- Mg4Cd4S4TeSe3 (I4/mmm): DFT-r2SCAN unit-cell volume 682.9 Å³, number of formula units Z 2
- cubic ZnTe: PET-OMat-S (machine-learned potential) volume of the conventional unit cell (Z = 4) 236.4 Å³
- rocksalt CsF (#225): DFT-PBEsol unit cell volume 211.3 Å³, number of formula units Z 4, volume per atom 26.41 Å³
- Fr4ClBr3 (#221): DFT-r2SCAN unit cell volume 405.6 Å³, number of formula units Z 1, volume per atom 50.70 Å³
- PNSe (#24): DFT-r2SCAN volume of the unit cell 236.0 Å³, number of atoms in the cell 12
- zinc-blende InAs (F-43m): PET-OMAD-S (machine-learned potential) unit cell volume (8 atoms) 226.2 Å³
- FeAlH6 (#148): DFT-PBEsol volume of the conventional unit cell (hexagonal axes) 157.3 Å³, number of formula units Z 3, volume per atom 6.556 Å³
- Hg3SeTe2 (#119): BLYP cell volume (12 atoms) 454.6 Å³, volume per atom 37.88 Å³
- CaTi2O4-type MgCr2O4: r2SCAN+U, at 300 K with vibrations unit cell volume 265.7 Å³, number of formula units Z 4
- ReTeSe (#216): r2SCAN+rVV10 conventional cell volume 1071 Å³, number of atoms in the cell 48
- CdZnS2 (#156): DFT-PBEsol volume of the unit cell 87.28 Å³, number of formula units Z 1, volume per atom 21.82 Å³
- BaSrRuO4 (#107): DFT-PBE unit cell volume 204.7 Å³, number of formula units Z 2, volume per atom 14.62 Å³
- Rh2NiSn (#225): DFT-r2SCAN unit cell volume 231.4 Å³, number of formula units Z 4
- Pt8Cu (I4/mmm): DFT-r2SCAN volume of the unit cell 268.4 Å³, number of formula units Z 2
- K3Dy2YTe6 (#12): r2SCAN+rVV10 unit cell volume (24 atoms) 835.4 Å³, volume per atom 34.81 Å³
- PbNb6Se16 (#38): DFT-r2SCAN conventional cell volume (Z = 2) 1218 Å³
- SrMg2N2 (#164): DFT-HSE06 unit cell volume 71.25 Å³, number of formula units Z 1, volume per atom 14.25 Å³
- Se (#152): DFT (LDA) volume of the conventional unit cell (3 atoms) 68.60 Å³
- InGaSeTe (#156): DFT (LDA) unit-cell volume 226.1 Å³, number of formula units Z 2
- NiAu3 (#123): DFT-PBEsol volume of the unit cell (Z = 1) 61.29 Å³
- HfZr3N4 (#221): DFT-PBEsol unit cell volume 93.55 Å³, number of formula units Z 1, volume per atom 11.69 Å³
- K3ScF6 (#206): r2SCAN+rVV10 unit cell volume (Z = 8) 1454 Å³
- SmNi3Sn2 (#191): DFT-PBE unit cell volume (Z = 3) 325.6 Å³, volume per atom 18.09 Å³
- ThAu2Ge2 (#139): DFT-r2SCAN unit cell volume (Z = 2) 204.3 Å³
- Cs3Fe3Os4O16 (#215): r2SCAN+U unit-cell volume 528.6 Å³, number of atoms in the cell 26
- Ti2Ru4AgAl3 (#99): r2SCAN+rVV10 cell volume 142.3 Å³, number of formula units Z 1, volume per atom 14.23 Å³
- La4ScSbSe2 (#10): DFT-r2SCAN unit cell volume 250.3 Å³, number of atoms in the cell 8
- C12H10Br2N2 (#14): r2SCAN+rVV10 volume of the conventional unit cell (Z = 2) 558.5 Å³, volume per atom 10.74 Å³
- LaCu5 (#216): SOGGA unit-cell volume 351.1 Å³, number of formula units Z 4, volume per atom 14.63 Å³
- BeZnSeTe (#156): MACE-MPA-0 (machine-learned potential) unit cell volume 93.25 Å³, number of formula units Z 1
- Sn2Si2CGe3 (#6): SevenNet-0 (machine-learned potential) cell volume 175.9 Å³, number of formula units Z 1
- LaAuO3 (Ama2): DFT (LDA) conventional cell volume (Z = 4) 288.4 Å³